* o-HfO2 in Pca21, hafnium self-interstitial: r2SCAN with HSE06 band edges (remark: further charges may be stable) zero phonon line (hole capture at charge +3) 3.58 eV, mean phonon energy (hole capture at charge +3) 65 meV
* In2TeO6 in P321, carbon replacing oxygen, 6g site at (0.09, 0.21, 0.22): r2SCAN with HSE06 band edges (remark: further charges may be stable) zero phonon line (hole capture at charge +3) 2.47 eV, relaxation energy (hole capture at charge +3) 0.98 eV, mean phonon energy (hole capture at charge +3) 65 meV, lower bound on the Huang Rhys factor (hole capture at charge +3) 15.1, emission peak if radiative (hole capture at charge +3) 1.49 eV